First-principles data

According to DFT-r2SCAN, SrCrI6O18 (R3) (remark: another spin order may be lower) has a net moment per formula unit of 2.00 μB.

According to r²SCAN+rVV10, PbFCl-type yttrium oxychloride has a net magnetic moment per formula unit of 0.00 μB.

At the DFT-r2SCAN level, MgRuSi (P-62m, no. 189) shows a total magnetic moment per formula unit of 0.00 μB.

At the DFT-r2SCAN level, LaCrMoN4 (Imm2) shows a net magnetic moment of 0.00 μB/formula unit.